Calculated properties

r2SCAN+rVV10 gives AuNb₂Se₆ (C2/m, monoclinic) a degree of current spin polarization (negative when minority-spin dominated) of 0.00 %, a root-mean-square band velocity at E_F of 3.48 10⁵ m/s, a lowest intraband plasma frequency over all polarization directions of 0.70 eV, a resistivity–mean free path product of 41.7 10⁻¹⁶ Ω m², a resistivity–mean free path product along the most favorable axis of 18.3 10⁻¹⁶ Ω m² and a ρ_0λ along the worst transport axis of 242.7 10⁻¹⁶ Ω m².